Simulation summary

r2SCAN+rVV10 gives C12H11BrN2O2 (P-1, no. 2) an electron occupation of the 2p subshell per carbon atom of 2.7, a centroid of the occupied C 2p PDOS (E_VBM = 0) of -5.34 eV, an electron occupation of the 1s subshell per hydrogen atom of 0.7, a centroid of the occupied H 1s PDOS (E_VBM = 0) of -5.96 eV, an electron occupation of the 2p subshell per oxygen atom of 4.5 and a centroid of the occupied O 2p PDOS (E_VBM = 0) of -4.31 eV.